Cu2NiBS4 [I-4]; r²SCAN; mean energy of the filled sulfur 3p states measured from the Fermi level -4.21 eV
Pd2SnS3 [P-3m1]; r²SCAN; mean energy of the filled sulfur 3p states measured from the Fermi level -4.01 eV